HgTlF2 (space group C2/m, No. 12) | rev-vdW-DF2 | cell volume (Z = 4): 342.9 Å³